compound & symmetry & method & E above hull [meV per atom] & cohesive energy per atom [eV per atom] & density of states at the Fermi level [per eV per atom] & unrenormalised electronic heat capacity coefficient [mJ/(mol K²)] & ρ$_{calc}$ [g/cc] \\
\hline
Rh2AlSi & Cmcm & r²SCAN & 102 & 5.69 & 0.31 & 2.92 & 8.06 \\
Al$_2$Ag$_{12}$Mg$_5$ & C2/m & r²SCAN & 52 & 2.74 & 0.27 & 12.0 & 7.17 \\